DFT results

DFT (r2SCAN) predicts that Hf4NS5 (C2/m) has a density of states at the Fermi energy of 0.22 per eV per atom. r²SCAN+rVV10 gives Y3Te2S (P-3m1, trigonal) a density of states at the Fermi energy of 0.69 per eV per atom. DFT (r2SCAN) predicts that SnPdMg (F-43m, cubic) has a density of states at the Fermi energy of 0.42 per eV per atom. DFT (r2SCAN) gives U4Tc7Ge6 (Im-3m) a density of states at the Fermi energy of 0.50 per eV per atom. DFT (r2SCAN) predicts that FeAu2 (C2/m) has a density of states at the Fermi energy of 0.47 per eV per atom. DFT (r2SCAN) gives Mn5MgS8 (I-4m2, tetragonal) a density of states at the Fermi energy of 0.31 per eV per atom. DFT (r2SCAN) gives Au3Si (Pmmn, orthorhombic) a density of states at the Fermi energy of 0.26 per eV per atom. DFT (r2SCAN) gives RhMgBi2O6 (P21/c, monoclinic) a density of states at the Fermi energy of 0.23 per eV per atom. r²SCAN+U predicts that Bi2Cr3O8 (P63mc) has a density of states at the Fermi energy of 0.21 per eV per atom. r²SCAN+rVV10 predicts that Sr2NiPt (R3m) has a density of states at the Fermi energy of 0.37 per eV per atom. DFT (r2SCAN) gives InRhY (P-62m, hexagonal) a density of states at the Fermi energy of 0.59 per eV per atom. DFT (r2SCAN) gives Pt2Si3 (P63/mmc) a density of states at the Fermi energy of 0.24 per eV per atom.